DFT results

Formula & Symmetry & Case & Method & Remark & Result \\
\hline
YZn(110)/SrCO₃(001) interface, fit 4 & - & - & r2SCAN+rVV10 with HSE06 band edges & this method failed a lab check: a barrier's change between two metals on one substrate & φBn 0.824 eV; φBp 5.58 eV \\
L12 NbZn₃ & - & - & r2SCAN & - & critical temperature for superconductivity with Coulomb parameter μ* = 0.10 0.00 K; critical temperature for superconductivity with Coulomb parameter μ* = 0.16 0.00 K \\
AlSnBrCl₄ & C2/m & - & r2SCAN+rVV10 & - & CBM effective mass 0.82 m_0 \\
NpS3 & P21/m & - & r2SCAN+rVV10 & - & G-modulus 19.1 GPa; Young's modulus 48.5 GPa; Poisson coefficient 0.27; theoretical density 5.84 g/cc; bulk modulus 31.4 GPa; universal anisotropy 1.7 \\
Ba₂Pt & R-3m & - & r2SCAN+rVV10 & - & ωp 2.50 eV; Fermi-surface rms average of vF 4.93 ×10⁵ m/s; ρ·λ 40.2 ×10⁻¹⁶ Ω m²; minimum plasma energy ħω_p 2.47 eV; Drude plasma energy (maximum over directions) 2.52 eV; resistivity–mean free path product along the best axis 38.6 ×10⁻¹⁶ Ω m² \\
Cd₂Zn₆S₅Se₃ & P3m1 & neutral Se_S (site 2 of 5), relative to the pure elements, supercell of 48 atoms & PBEsol & - & formation energy 0.25 eV \\
LiCl·2H₂O & P2₁/c & - & r2SCAN+rVV10 & - & density of states effective mass of holes 7.2 m_0; effective density of states for holes at T = 300 K 4.9e+20 per cm³; valence-band separation Ev1 − Ev2 0.00 eV \\
Cs₃As₂Cl₉ & Pnma & - & r2SCAN+rVV10 & - & theoretical density 3.52 g/cc; decomposition energy (negative if stable) -49 meV atom⁻¹; cohesive energy per atom 3.05 eV/atom \\
InGaN2 & I-42d & - & r2SCAN & - & nearest-neighbour Ga–N distance 1.96 Å; nearest-neighbour In–N distance 2.16 Å \\
Mg₃RhCu₂ & P-3m1 & - & LDA & - & average DOS within approximately ±0.2 eV of the Fermi level 0.391 states/eV per atom \\
ScNi₄Zn & F-43m & - & r2SCAN & - & formation enthalpy -0.38 eV/atom \\
RbNaHgF₆ & P312 & in the unit cell of CsNaHgF₆ & SevenNet-0 (machine-learned potential) & - & lowest zone-centre optic mode frequency (negative when imaginary) 56.53 1/cm \\